DFT results

1. MoWNb2 (C2/m): PET-MAD-S 1.6 (machine-learned potential) cell volume V 134.8 Å³, number of formula units Z 2
2. Mo2Ti2CN3 (P3m1): MACE-MPA-0 (machine-learned potential) cell volume (8 atoms) 80.52 Å³
3. tetragonal Zn3P2: r2SCANh unit-cell volume (Z = 8) 732.0 Å³, volume per atom 18.30 Å³
4. Zr6AgBi2 (P-62m): GGA-PBEsol conventional cell volume (9 atoms) 201.7 Å³
5. ZnAg2SiS2Te2 (Fmm2): GGA-PBEsol volume of the unit cell 780.1 Å³, number of atoms in the cell 32
6. Pb5Mg (R-3c): r²SCAN conventional cell volume (hexagonal axes) 1068 Å³, number of formula units Z 6
7. Sc3SiC (Cmcm): r²SCAN conventional cell volume (Z = 4) 346.4 Å³, volume per atom 17.32 Å³
8. KDP-type NH6AsO4: r²SCAN volume of the conventional unit cell (48 atoms) 448.3 Å³
9. V2Sr3O3S4 (P6_3): r²SCAN cell volume V 477.8 Å³, number of formula units Z 2, volume per atom 19.91 Å³
10. TiSn2S4Se2 (C2/m): rVV10 unit cell volume 423.8 Å³, number of formula units Z 2, volume per atom 23.54 Å³
11. KAg3Se2 (C2/m): HSE cell volume 596.9 Å³, number of formula units Z 4, volume per atom 24.87 Å³
12. ZnCd3Te4 (P-43m): r2SCAN+rVV10 unit cell volume 263.0 Å³, number of formula units Z 1
13. SnHgAg2S3Te (Cm): PET-MAD-S 1.6 (machine-learned potential) cell volume V (Z = 2) 424.0 Å³
14. TaAlCa2O6 (Fm-3m): r2SCAN+rVV10 cell volume V (Z = 4) 447.8 Å³
15. Sn8AuPd (C222): r2SCAN+rVV10 volume of the conventional unit cell 486.7 Å³, number of formula units Z 2
16. MgKP7 (P3_1): r²SCAN unit cell volume 785.2 Å³, number of formula units Z 3
17. AlHfSi (P3_212): PET-OMat-S (machine-learned potential) conventional cell volume 157.2 Å³, number of atoms in the cell 9, volume per atom 17.47 Å³
18. Hf2TaV3C4 (P-3m1): mBEEF unit cell volume 124.6 Å³, number of atoms in the cell 10
19. Ga2AgSi2AsP4 (C2): r²SCAN unit cell volume 404.6 Å³, number of formula units Z 2
20. Ni8PtFe2Mn (Pmm2): PET-OMat-S (machine-learned potential) conventional cell volume 138.9 Å³, number of atoms in the cell 12
21. VTa3S10 (Pm): PET-MAD-S 1.6 (machine-learned potential) cell volume (Z = 1) 327.3 Å³
22. ZrTiPb2O6 (P4/mmm): SevenNet-0 (machine-learned potential) unit-cell volume (10 atoms) 137.0 Å³, volume per atom 13.70 Å³
23. SnSi5C6 (P-4m2): GFN1-xTB (tight binding) conventional cell volume 139.1 Å³, number of atoms in the cell 12, volume per atom 11.59 Å³
24. Hf4Zr4C4N (C2/m): GGA-PBEsol unit cell volume (Z = 2) 391.0 Å³, volume per atom 15.04 Å³